crystal	symmetry	theory	result
GaZnPdRu	F-43m	mBEEF	unit cell volume 215.7 Å³; number of atoms in the cell 16
ZnHg2BeTe4	R3m	r²SCAN	unit-cell volume (hexagonal axes) 730.3 Å³; number of formula units Z 3
TaGe	I41md	TM	unit cell volume 140.3 Å³; number of atoms in the cell 8; volume per atom 17.54 Å³
wurtzite InP	P63mc	PBE+D3(BJ)	volume of the unit cell (Z = 2) 103.4 Å³; volume per atom 25.84 Å³